Computed values

## Y3Au3Bi4 in I-43d, Fe_Y center
r²SCAN+rVV10 with HSE06 band edges results
number of unpaired electrons in the 0 charge state: 5
number of unpaired electrons in the -1 charge state: 4
number of unpaired electrons in the -2 charge state: 3

## type-II clathrate germanium, N_Ge center, crystallographic site 8a located at 0.12, 0.12, 0.12
r²SCAN with HSE06 band edges results
number of unpaired electrons in the +1 charge state: 0.00
number of unpaired electrons in the 0 charge state: 1

## ordered W0.5Mo0.5S2 in P-6m2, Mo_i center
r²SCAN+rVV10 with HSE06 band edges results
remark: further charges may be stable
number of unpaired electrons in the +3 charge state: 3
number of unpaired electrons in the +1 charge state: 1
number of unpaired electrons in the -1 charge state: 3

## Y2(CN2)3 (yttrium cyanamide) in C2/m, V_N center, Wyckoff position 4i (0.31, 0, 0.67)
r²SCAN with HSE06 band edges results
remark: further charges may be stable
number of unpaired electrons in the +1 charge state: 0.00
number of unpaired electrons in the 0 charge state: 1

## MgB2C2 in Cmce, C_i center
r²SCAN with HSE06 band edges results
remark: further charges may be stable
number of unpaired electrons in the 0 charge state: 0.00
number of unpaired electrons in the -1 charge state: 1
number of unpaired electrons in the -2 charge state: 0.00

## β-dialuminium titanium pentaoxide in Cmcm, Si_Al center
r²SCAN with HSE06 band edges results
remark: further charges may be stable
number of unpaired electrons in the +1 charge state: 0.00
number of unpaired electrons in the 0 charge state: 1

## löllingite (iron diarsenide), V_Fe center
r²SCAN with HSE06 band edges results
number of unpaired electrons in the +1 charge state: 1
number of unpaired electrons in the -1 charge state: 1

## InAl2As3 in Cc, V_In center
r²SCAN+rVV10 with HSE06 band edges results
remark: further charges may be stable
number of unpaired electrons in the +1 charge state: 0.00
number of unpaired electrons in the -2 charge state: 1
number of unpaired electrons in the -3 charge state: 0.00

## AgZn2AlSe4 in I-42m, V_Ag center
r²SCAN with HSE06 band edges results
remark: further charges may be stable
number of unpaired electrons in the 0 charge state: 1
number of unpaired electrons in the -1 charge state: 0.00

## K2MgH4 in I4/mmm, Sc on Mg's site
r²SCAN with HSE06 band edges results
number of unpaired electrons in the +1 charge state: 0.00
number of unpaired electrons in the 0 charge state: 1
number of unpaired electrons in the -1 charge state: 2

## Zn3TeS2 in Cc, Li_Zn center, crystallographic site 4a located at 0.04, 0.24, 0.5
r²SCAN with HSE06 band edges results
remark: further charges may be stable
number of unpaired electrons in the 0 charge state: 1
number of unpaired electrons in the -1 charge state: 0.00

## scheelite lutetium vanadate, Lu_i center
r²SCAN with HSE06 band edges results
number of unpaired electrons in the +3 charge state: 0.00
number of unpaired electrons in the +2 charge state: 1
number of unpaired electrons in the +1 charge state: 2
number of unpaired electrons in the 0 charge state: 1

## α-molybdic anhydride in Pnma, Ta_Mo center
r²SCAN+rVV10 with HSE06 band edges results
remark: further charges may be stable
number of unpaired electrons in the +2 charge state: 1
number of unpaired electrons in the 0 charge state: 1
number of unpaired electrons in the -1 charge state: 0.00

## K2CdO2 in Pbcn, N on O's site
r²SCAN with HSE06 band edges results
number of unpaired electrons in the +1 charge state: 2
number of unpaired electrons in the 0 charge state: 1
number of unpaired electrons in the -1 charge state: 0.00

## ordered In0.875Ga0.125P in F-43m, Mn_Ga center
r²SCAN+rVV10 with HSE06 band edges results
number of unpaired electrons in the 0 charge state: 4
number of unpaired electrons in the -1 charge state: 5

## Rb2(OH)Br in P21/m, Rb vacancy, site 2e at 0.21 0.25 0.38
r²SCAN+rVV10 with HSE06 band edges results
remark: further charges may be stable
number of unpaired electrons in the 0 charge state: 1
number of unpaired electrons in the -1 charge state: 0.00

## trirutile-type magnesium bismuthate, O_i center
r²SCAN with HSE06 band edges results
number of unpaired electrons in the +2 charge state: 0.00
number of unpaired electrons in the +1 charge state: 1
number of unpaired electrons in the 0 charge state: 0.00

## SrAu2S2 in I41/amd, Au_Sr center
r²SCAN+rVV10 with HSE06 band edges results
number of unpaired electrons in the +1 charge state: 0.00
number of unpaired electrons in the -1 charge state: 0.00
number of unpaired electrons in the -2 charge state: 1

## CaSeO4 in I41/a, Co on Ca's site
r²SCAN with HSE06 band edges results
remark: further charges may be stable
number of unpaired electrons in the +3 charge state: 4
number of unpaired electrons in the +1 charge state: 4
number of unpaired electrons in the 0 charge state: 3
number of unpaired electrons in the -2 charge state: 3
number of unpaired electrons in the -3 charge state: 4

## rhombohedral LaAlO3 in R-3c, La on Al's site
r²SCAN with HSE06 band edges results
number of unpaired electrons in the +2 charge state: 0.00
number of unpaired electrons in the +1 charge state: 1
number of unpaired electrons in the 0 charge state: 0.00

## Ca2MgWO6 in P21/c, Ca on Mg's site
r²SCAN with HSE06 band edges results
remark: further charges may be stable
number of unpaired electrons in the +2 charge state: 0.00
number of unpaired electrons in the +1 charge state: 1
number of unpaired electrons in the 0 charge state: 0.00

## CaMg3SiN4 in I41/a, O_N center, Wyckoff position 16f (0.09, 0.42, 0.18)
r²SCAN with HSE06 band edges results
number of unpaired electrons in the +1 charge state: 0.00
number of unpaired electrons in the 0 charge state: 1
number of unpaired electrons in the -1 charge state: 0.00

## LaNbO4 in I41/a, Nb on La's site
r²SCAN with HSE06 band edges results
number of unpaired electrons in the +2 charge state: 0.00
number of unpaired electrons in the +1 charge state: 1
number of unpaired electrons in the 0 charge state: 2
number of unpaired electrons in the -1 charge state: 1

## Sc2TeO6 (scandium tellurate) in P42/mnm, V_Te center
r²SCAN with HSE06 band edges results
number of unpaired electrons in the +4 charge state: 0.00
number of unpaired electrons in the +3 charge state: 1
number of unpaired electrons in the +1 charge state: 1
number of unpaired electrons in the 0 charge state: 0.00
number of unpaired electrons in the -1 charge state: 1
number of unpaired electrons in the -2 charge state: 0.00